Simulation summary

HfSiO4 in F-43m by DFT-PBE -> cell volume V (24 atoms) 570.3 Å³
SiGe in I-4m2 by PBE+SOC -> unit-cell volume 68.98 Å³, number of formula units Z 2
Rb2AgAuSe2 in P-6m2 by DFT-r2SCAN -> volume of the conventional unit cell 177.5 Å³, number of atoms in the cell 6
Ag3O in P63/mcm by DFT-r2SCAN -> unit-cell volume (8 atoms) 123.4 Å³
Pt3AuInSn in P3m1 by DFT-r2SCAN -> volume of the conventional unit cell (6 atoms) 104.6 Å³
FeCoNi in Amm2 by SevenNet-l3i5 (machine-learned potential) -> unit cell volume 128.9 Å³, number of formula units Z 4
ZrTaN3 in P1 by DFT-r2SCAN -> cell volume (Z = 4) 247.6 Å³, volume per atom 12.38 Å³
UWO6 in P1 by r2SCAN+U -> unit cell volume (Z = 4) 483.8 Å³
Rh2(SO4)3 in R-3 by DFT-r2SCAN -> cell volume (hexagonal axes, 102 atoms) 1270 Å³
InN in P63/mmc by DFT-r2SCAN -> volume of the unit cell 52.09 Å³, number of atoms in the cell 4
TaCo2Ni in R-3m by MACE-MPA-0 (machine-learned potential) -> volume of the conventional unit cell (hexagonal axes, Z = 9) 439.7 Å³
NiPtCu6 in P4/nmm by EAM (force field) -> volume of the conventional unit cell (Z = 2) 186.9 Å³, volume per atom 11.68 Å³